Li2Ga2S3Se (space group C2), +4.5% shear deformation between [001] and [010] by optB88-vdW => energy relative to the unstrained cell 3.201 meV/atom, shear stress 1.079 GPa
CoPtNiSi6 (space group P3m1) by DFT (LDA) (remark: doubtful: it includes the strain energy of another functional's geometry) => energy of formation -0.52 eV per atom
Dy2Pd2Ge3 (space group Cmcm) by DFT-r2SCAN => volume 19.0 Å³ per atom
FeCu2 (space group Fmmm), +1.5% (001) biaxial strain by GAM (remark: not the ground state) => density of states within about 0.4 eV of the Fermi level 1.206 states/eV per atom, largest spin moment on one atom 2.776 μB
Np3O7F (space group Cmmm) by r2SCAN+U => sizes of spin moments (with spin-orbit coupling, Np) 1.72 μB
NbGe2/diamond(100) interface by DFT-r2SCAN => interface energy 4.42 J/m²
SbI2Br3Cl6 (space group C2/m) by r2SCAN+rVV10 => energy of formation -0.50 eV per atom
(100) lead(II,IV) oxide surface (space group Pbam), 17.0 Å thick layer by HISS => calculated smallest direct gap 3.012 eV
Ca2Pd3Pt (space group R-3m) by DFT-r2SCAN => states at the Fermi level 0.58 per eV per atom
BaSr2BiN (space group P4/mmm) by r2SCAN+rVV10 => states at the Fermi level 0.016 per eV per atom
CaLuAgTe3 (space group P21/m) by r2SCAN+rVV10 => bulk modulus 43 GPa
SrPd4P6 (space group C2/c) by DFT-r2SCAN => mean electron mass 0.26 electron masses
CsHIBr (space group Pm) by r2SCAN+rVV10 shifted to the HSE06 gap => refractive index at long wavelengths 1.73, electronic permittivity 2.99, refractive index at 589 nm 1.77, birefringence at long wavelengths 0.324, birefringence at 589 nm 0.372, Abbe number 23
SrHfZr2N4 (space group R3m) by DFT-r2SCAN => energy of formation -1.78 eV per atom
CdGa18P18S (space group P1) by r2SCANh => volume 20.4 Å³ per atom
BaAgS5 (space group C2/c) by r2SCAN+rVV10 => states at the Fermi level 0.15 per eV per atom